HfTaSi2O7 (C2) by DFT (r2SCAN) -> mean distance d_avg of the 6 nearest atoms from the Ta site 2.151 Å